1. MgCaSr₂Se₄ (P2/m), valence-band holes: r²SCAN + SOC S (600 K, doping 1e+18 cm⁻³) 585 uV/K, S (600 K, doping 1e+19 cm⁻³) 388 uV/K, S (600 K, doping 1e+20 cm⁻³) 205 uV/K, S (600 K, doping 1e+21 cm⁻³) 74 uV/K
2. Sr2HfSnO6 (P21/c), holes: HSE06 + SOC S (600 K, doping 1e+18 cm⁻³) 833 uV/K, S (600 K, doping 1e+19 cm⁻³) 635 uV/K, S (600 K, doping 1e+20 cm⁻³) 437 uV/K, S (600 K, doping 1e+21 cm⁻³) 242 uV/K
3. NaInCr2O8·2H2O (C2/m), holes: r²SCAN + SOC S (600 K, doping 1e+18 cm⁻³) 792 uV/K, S (600 K, doping 1e+19 cm⁻³) 594 uV/K, S (600 K, doping 1e+20 cm⁻³) 397 uV/K, S (600 K, doping 1e+21 cm⁻³) 209 uV/K
4. ScBi₃O₆ (P2₁/c), valence-band holes: r²SCAN + SOC S (600 K, doping 1e+18 cm⁻³) 731 uV/K, S (600 K, doping 1e+19 cm⁻³) 533 uV/K, S (600 K, doping 1e+20 cm⁻³) 338 uV/K, S (600 K, doping 1e+21 cm⁻³) 155 uV/K